Calculated properties

Compound; Space group; Functional; Unit-cell volume [Å³]; Number of formula units Z
RbTl₂BiF₆; P2₁/c; r2SCAN; 427.2; 2